Task: estimate the PET-MAD-S 1.6 (machine-learned potential) result for tetragonal Mo2Al (#139).
Answer: lowest optical phonon at the zone centre (negative if imaginary) 175.1 cm⁻¹

Q: What does PBEsol give for tetragonal CaHf2Ir2 (#139)?
A: The lowest optical phonon at the zone centre (negative if imaginary) is 105.7 cm⁻¹, the resistivity from phonons at 300 K (in the basal plane) is 32.15 μΩ cm, the resistivity from phonons at 300 K (along c) is 22.23 μΩ cm, the electron-phonon coupling constant λ is 0.315 and the electrons' mean free path at 300 K is 7.074 nm.